We ran r2SCAN+U on La2FeAlO6 (space group R-3) and found that its field gradient Vzz (Al) is 0.161 ×10²¹ V/m², its field gradient's asymmetry (Al) is 0.01, its quadrupole coupling size (Al) is 0.571 MHz, its highest NQR line (Al) is 0.171 MHz, its field gradient Vzz (O) is 2.57 ×10²¹ V/m² and its field gradient's asymmetry (O) is 0.46.

When Ir2 Mg1 Rh1 (space group Imma, no. 74) is calculated with r2SCAN, the field gradient Vzz (Mg) is 1.42 ×10²¹ V/m², the field gradient's asymmetry (Mg) is 0.20, the quadrupole coupling size (Mg) is 6.83 MHz, the highest NQR line (Mg) is 2.03 MHz and the field gradient Vzz (Rh) is 1.67 ×10²¹ V/m².

We ran r2SCAN on Mg2Ag5Zn (space group Pbam) and found that its field gradient Vzz (Mg) is -0.18 ×10²¹ V/m², its field gradient's asymmetry (Mg) is 0.21, its quadrupole coupling size (Mg) is 0.869 MHz, its highest NQR line (Mg) is 0.258 MHz, its field gradient Vzz (Zn) is 0.52 ×10²¹ V/m² and its field gradient's asymmetry (Zn) is 0.23.

We ran r2SCAN on Ga1 Pd1 Ru1 Zn1 (space group Pmmm, no. 47) and found that its field gradient Vzz (Ga) is 5.53 ×10²¹ V/m², its field gradient's asymmetry (Ga) is 0.97, its quadrupole coupling size (Ga) is 22.9 MHz and its highest NQR line (Ga) is 13.1 MHz.

When Rb4SeS (space group R-3m) is calculated with r2SCAN+rVV10, the field gradient Vzz (Se) is 1.09 ×10²¹ V/m², the field gradient's asymmetry (Se) is 0.00, the field gradient Vzz (S) is -0.52 ×10²¹ V/m², the field gradient's asymmetry (S) is 0.00, the quadrupole coupling size (S) is 0.871 MHz and the highest NQR line (S) is 0.435 MHz.

We ran r2SCAN on Co1 Fe1 P1 (space group P$\bar{6}$2m, no. 189) and found that its field gradient Vzz (Fe) is -6.15 ×10²¹ V/m², its field gradient's asymmetry (Fe) is 0.83, its field gradient Vzz (Co) is 0.74 ×10²¹ V/m², its field gradient's asymmetry (Co) is 0.12, its quadrupole coupling size (Co) is 7.53 MHz and its highest NQR line (Co) is 1.61 MHz.

When Pd1 Rh1 Sb1 Sn1 Sr1 (space group P4/nmm, no. 129) is calculated with r2SCAN, the field gradient Vzz (Sr) is 0.78 ×10²¹ V/m², the field gradient's asymmetry (Sr) is 0.00, the quadrupole coupling size (Sr) is 5.79 MHz, the highest NQR line (Sr) is 0.964 MHz, the field gradient Vzz (Rh) is -1.76 ×10²¹ V/m² and the field gradient's asymmetry (Rh) is 0.00.

We ran r2SCAN on Al1 Ti4 Zn3 (space group Pmmm, no. 47) and found that its field gradient Vzz (Al) is -2.28 ×10²¹ V/m², its field gradient's asymmetry (Al) is 0.03, its quadrupole coupling size (Al) is 8.10 MHz and its highest NQR line (Al) is 2.43 MHz.

When Ga2 Se1 Si1 (space group I$\bar{4}$2d, no. 122) is calculated with r2SCAN, the field gradient Vzz (Se) is 0.29 ×10²¹ V/m² and the field gradient's asymmetry (Se) is 0.00.

When As2 Pd3 Ru1 (space group Ibam, no. 72) is calculated with r2SCAN, the field gradient Vzz (Ru) is -2.57 ×10²¹ V/m², the field gradient's asymmetry (Ru) is 0.16, the quadrupole coupling size (Ru) is 28.6 MHz, the highest NQR line (Ru) is 8.52 MHz, the field gradient Vzz (As) is -13.9 ×10²¹ V/m² and the field gradient's asymmetry (As) is 0.70.

When B1 Co2 Ni1 Y1 (space group P4/mmm, no. 123) is calculated with r2SCAN, the field gradient Vzz (Y) is 1.93 ×10²¹ V/m², the field gradient's asymmetry (Y) is 0.29, the field gradient Vzz (Co) is -2.07 ×10²¹ V/m², the field gradient's asymmetry (Co) is 0.96, the quadrupole coupling size (Co) is 21.0 MHz and the highest NQR line (Co) is 4.05 MHz.

When As1 Ca2 (space group I4/mmm, no. 139) is calculated with r2SCAN+rVV10, the field gradient Vzz (As) is -3.59 ×10²¹ V/m², the field gradient's asymmetry (As) is 0.00, the quadrupole coupling size (As) is 27.0 MHz and the highest NQR line (As) is 13.5 MHz.